Simulation summary

formula, symmetry, theory, V/N [Å3/atom]
GaInCdGeN4, I-4, MS0, 13.2
Al2GaP2Sb, I-4m2, PBEsol+D3, 22.8